* hexagonal YSi2, +3.6% [1-100] uniaxial strain: DFT-PBEsol minimum optical phonon frequency ω_min at the Γ point (imaginary modes negative) 138.8 cm^-1
* barium bismuth fluoride (BaBiF7) (Pa-3): DFT (r2SCAN) electric field gradient (EFG) V_zz at bismuth nuclei -7.02 ×10²¹ V/m², Bi quadrupolar asymmetry parameter η_Q 0.00, unsigned quadrupole coupling constant (QCC) of Bi 71.6 MHz, highest-frequency Bi NQR line 11.9 MHz
* copper platinum oxide (Cu7PtO6) (C2/m): r2SCAN+U bulk modulus B 142 GPa
* GaAl3NAs3 (P3m1): DFT (r2SCAN) atomic volume 19.4 Å³/atom